At the r2SCAN meta-GGA level, Cu1 Eu1 O2 in R-3m shows an average vibrational frequency of the europium atoms of 128 1/cm, an average vibrational frequency of the copper atoms of 161 1/cm and an average vibrational frequency of the oxygen atoms of 403 1/cm.

At the r2SCAN meta-GGA level, Er3 Pr1 S6 in P21/m shows an average vibrational frequency of the praseodymium atoms of 113 1/cm, an average vibrational frequency of the erbium atoms of 106 1/cm and an average vibrational frequency of the sulfur atoms of 237 1/cm.

According to r2SCAN+U, Mo1 O6 Y3 in R-3 has an average vibrational frequency of the yttrium atoms of 200 1/cm, an average vibrational frequency of the molybdenum atoms of 224 1/cm and an average vibrational frequency of the oxygen atoms of 411 1/cm.

According to r2SCAN meta-GGA, As1 Cu1 O4 Tl1 in C2/c has an average vibrational frequency of the thallium atoms of 49 1/cm, an average vibrational frequency of the copper atoms of 215 1/cm, an average vibrational frequency of the arsenic atoms of 317 1/cm and an average vibrational frequency of the oxygen atoms of 447 1/cm.

At the r2SCAN+U level, K2 Mn1 O7 V2 in P-421m shows an average vibrational frequency of the potassium atoms of 115 1/cm, an average vibrational frequency of the manganese atoms of 193 1/cm, an average vibrational frequency of the vanadium atoms of 410 1/cm and an average vibrational frequency of the oxygen atoms of 415 1/cm.

According to r2SCAN meta-GGA, Ag2 O6 Te1 Zr1 in R-3 has an average vibrational frequency of the silver atoms of 92 1/cm, an average vibrational frequency of the zirconium atoms of 209 1/cm, an average vibrational frequency of the tellurium atoms of 259 1/cm and an average vibrational frequency of the oxygen atoms of 413 1/cm.

According to r2SCAN meta-GGA, C4 Nb1 Ti4 in I4/m has an average vibrational frequency of the titanium atoms of 298 1/cm, an average vibrational frequency of the niobium atoms of 188 1/cm and an average vibrational frequency of the carbon atoms of 582 1/cm.

According to r2SCAN meta-GGA, MgHfNi2Bi2 in I-42d has an average phonon frequency ⟨ω⟩ of 151 1/cm, a Debye temperature Θ_D based on the mean phonon frequency ⟨ω⟩ of 290 K, a largest phonon band gap of 27 1/cm, a zero-point vibrational energy of 28.1 meV per atom and a c_V(298 K) of 0.193 kJ/(kg K).

At the r2SCAN meta-GGA level, BiCuS in P1 shows an average phonon frequency ⟨ω⟩ of 140 1/cm, a Debye temperature Θ_D based on the mean phonon frequency ⟨ω⟩ of 269 K, a largest phonon band gap of 19 1/cm, a zero-point vibrational energy of 26.1 meV per atom and a c_V(298 K) of 0.233 kJ/(kg K).

At the r2SCAN meta-GGA level, Mg1 Se2 Sn1 in R-3m shows an average vibrational frequency of the magnesium atoms of 178 1/cm, an average vibrational frequency of the tin atoms of 75 1/cm and an average vibrational frequency of the selenium atoms of 108 1/cm.

According to r2SCAN meta-GGA, Ba1 O5 Pr2 Zn1 in I4/mcm has an average vibrational frequency of the barium atoms of 97 1/cm, an average vibrational frequency of the praseodymium atoms of 146 1/cm, an average vibrational frequency of the zinc atoms of 204 1/cm and an average vibrational frequency of the oxygen atoms of 345 1/cm.

At the r2SCAN+rVV10 level, Ge1 Hg1 S1 in P3m1 shows an average vibrational frequency of the mercury atoms of 26 1/cm, an average vibrational frequency of the germanium atoms of 139 1/cm and an average vibrational frequency of the sulfur atoms of 242 1/cm.

At the r2SCAN meta-GGA level, Ba1 Be1 F1 O4 P1 in Cc shows an average vibrational frequency of the barium atoms of 89 1/cm, an average vibrational frequency of the beryllium atoms of 697 1/cm, an average vibrational frequency of the phosphorus atoms of 652 1/cm, an average vibrational frequency of the oxygen atoms of 526 1/cm and an average vibrational frequency of the fluorine atoms of 284 1/cm.

At the r2SCAN+rVV10 level, In2 S1 Te2 in Imm2 shows an average vibrational frequency of the indium atoms of 116 1/cm, an average vibrational frequency of the tellurium atoms of 104 1/cm and an average vibrational frequency of the sulfur atoms of 211 1/cm.

At the r2SCAN+rVV10 level, indium(II) selenide in C2/m shows an average vibrational frequency of the indium atoms of 112 1/cm and an average vibrational frequency of the selenium atoms of 138 1/cm.

At the r2SCAN meta-GGA level, Au1 N1 Sr2 in Cmcm shows an average phonon frequency ⟨ω⟩ of 154 1/cm, a Debye temperature Θ_D based on the mean phonon frequency ⟨ω⟩ of 295 K, a largest phonon band gap of 51 1/cm, a zero-point vibrational energy of 28.6 meV per atom and a c_V(298 K) of 0.242 kJ/(kg K).